Simulation summary

We ran DFT-LDA on BN (No. 216) (at p = 2 GPa) and found that its hole effective mass (harmonic mean over directions) is 0.523 mₑ.